First-principles data

| Formula | Symmetry | Theory | Result |
|---|---|---|---|
| Li6Ru2O7 | No. 2 | r2SCAN shifted to the HSE06 gap | direct optical absorption onset E_onset at 10 μm⁻¹ 1.16 eV; limiting efficiency of a 0.5-micrometre-thick solar cell based on the direct absorption spectrum 25.4 % |
| K6SrI8 | Fm-3m | r2SCAN shifted to the HSE06 gap + spin-orbit coupling | direct optical absorption onset E_onset at 10 μm⁻¹ 5.56 eV; α at 589 nm (direct transitions only) 0.00 per μm; limiting efficiency of a 0.5-micrometre-thick solar cell based on the direct absorption spectrum 0.0 % |